Calculated properties

r²SCAN+U run on CoMnGaO4 (#91) finished: electron density of states mass = 1.4 m_e, effective density of conduction states at 300 K = 4.3e+19 per cm³, distance to the next conduction band of its spin = 0.00 eV, distance to the conduction bottom of the other spin = 1.64 eV, hole mass = 2.8 m_e, hole density of states mass = 3.5 m_e
r2SCAN meta-GGA run on Cr2Ru5Rh5 (#99), P4mm ordering, 62% unlike pairs finished: formation energy = 0.10 eV per atom
MACE-MPA-0 (machine-learned potential) run on Co3AgC (#221) finished: shear modulus (Hill average) = 93.54 GPa, Young's modulus (Hill average) = 239.7 GPa, elastic constant C11 = 325.8 GPa, elastic constant C12 = 111.0 GPa, elastic constant C44 = 85.30 GPa, Poisson's ratio (Hill average) = 0.281
HSE06 hybrid DFT run on Sr3Sc2N4 (#52) finished: calculated least direct gap = 2.79 eV, calculated band gap with spin-orbit coupling = 2.72 eV
r²SCAN+rVV10 run on C30H8F10N4 (#2) finished: distance to the next valence band = 0.35 eV
r2SCAN meta-GGA run on MgIr2Zn3Si2 (#156) finished: field gradient Vzz (Mg) = -0.66 ×10²¹ V/m², field gradient's asymmetry (Mg) = 0.00, quadrupole coupling size (Mg) = 3.17 MHz, highest NQR line (Mg) = 0.950 MHz
DFT (PBEsol) run on Au2HgSnSSe3 (#8) (remark: doubtful) finished: mean distance to the nearest neighbour = 2.488 Å
r2SCAN meta-GGA run on ScPdB4 (#55) finished: reflectance (450 nm) = 42 %, reflectance (550 nm) = 41 %, reflectance (633 nm) = 43 %, reflectance (650 nm) = 43 %